Simulation summary

crystal & space group & method & D(E$_{F}$) with spin-orbit interaction [per eV per atom] & spin-orbit-corrected cohesive energy E$_{coh}$ [eV/atom] \\
\hline
cubic HfNi$_{4}$Cu & F$\bar{4}$3m & r2SCAN meta-GGA & 0.60 & 5.04 \\